According to PET-OMAD-S (machine-learned potential), fluorite-type cobalt disilicide (CoSi2) (Fm-3m) has a mean linear thermal expansion coefficient at 300 K of 6.309 10⁻⁶/K, a mean Grüneisen parameter at 300 K of 1.317, a heat capacity at constant pressure at 300 K of 63.69 J/(mol K) and an entropy at 298.15 K of 59.37 J/(mol K). When it is measured, the linear thermal expansion coefficient is 10.14 10⁻⁶/K, the heat capacity is 65.47 J/(mol K) (298.15 K) and the standard entropy is 15.3 cal/(mol K) (CaF2 type, 298 K).